Calculated properties

Y2InAl (Amm2) | DFT-PBEsol | cell volume V: 208.0 Å³ | number of formula units Z: 2 | volume per atom: 26.00 Å³
RbAgF5 (P21) | r2SCAN+rVV10 | cell volume: 215.9 Å³ | number of formula units Z: 2
Pb2SbI (P3m1) | DFT-PBE | unit cell volume (4 atoms): 168.8 Å³
CsRbBr₂ (P4/mmm, tetragonal) | SevenNet-l3i5 (machine-learned potential) | unit cell volume: 159.2 Å³ | number of formula units Z: 1
GeHf2N4 (P21/m) | DFT-PBE | volume of the conventional unit cell (Z = 2): 211.0 Å³ | volume per atom: 15.07 Å³
Ca₁₂SnSi₃O₄ (Pm, monoclinic) | DFT (r2SCAN) | cell volume: 425.9 Å³ | number of formula units Z: 1
MnFe (Pm3̄m, cubic) | WC | volume of the conventional unit cell: 21.61 Å³ | number of formula units Z: 1
RuAuZn₂ (P4/mmm, tetragonal) | DFT-PBEsol | conventional cell volume (4 atoms): 56.22 Å³
RuCuCo (P3m1, trigonal) | DFT-PBEsol | volume of the unit cell: 35.75 Å³ | number of formula units Z: 1 | volume per atom: 11.92 Å³
NaMnF4 (P21/c) | DFT (r2SCAN) | cell volume: 153.6 Å³ | number of atoms in the cell: 12
Heusler TiCo2Al (Fm-3m) | SevenNet-l3i5 (machine-learned potential) | unit cell volume (Z = 4): 198.7 Å³ | volume per atom: 12.42 Å³
Pt2Al3 (P-3m1) | DFT (r2SCAN) | unit cell volume (5 atoms): 79.61 Å³
Li₂TiI₆ (P3̄1m, trigonal) | HSE06+D3 | unit cell volume (Z = 1): 301.1 Å³ | volume per atom: 33.46 Å³
CSi₂ (I4̄m2, tetragonal) | PET-MAD-S 1.6 (machine-learned potential) | cell volume V: 153.7 Å³ | number of atoms in the cell: 12 | volume per atom: 12.81 Å³
CsRbPtP₂ (Cmcm, orthorhombic) | DFT (r2SCAN) | unit cell volume (Z = 4): 621.6 Å³ | volume per atom: 31.08 Å³
Mo₃TiC₂Ge₂ (P3m1, trigonal) | HSE03 | conventional cell volume (Z = 1): 104.5 Å³ | volume per atom: 13.06 Å³
rock-salt RbI | optB88-vdW | conventional cell volume: 395.3 Å³ | number of atoms in the cell: 8
AsSbSeTe₂ (C2/m, monoclinic) | HSE06+D3(BJ) | volume of the conventional unit cell (Z = 4): 531.5 Å³
Ga₅P₄Sb (I4̄, tetragonal) | PET-OMAD-S+D3(BJ) (machine-learned potential) | volume of the unit cell (20 atoms): 416.8 Å³
Li5CrMn3Sb4 (Cm) | DFT (r2SCAN) | volume of the unit cell: 541.8 Å³ | number of atoms in the cell: 26
simple cubic Bi (Pm-3m) | PET-OMat-S (machine-learned potential) | unit-cell volume (1 atom): 35.29 Å³
Y₃RhNi (P2₁/m, monoclinic) | r2SCAN+rVV10 | conventional cell volume (10 atoms): 227.0 Å³
TiW₃Si₈ (Pmmm, orthorhombic) | DFT (r2SCAN) | cell volume (Z = 1): 162.4 Å³
CrSn₁₂ (Im3̄, cubic) | AM05 | cell volume (26 atoms): 660.6 Å³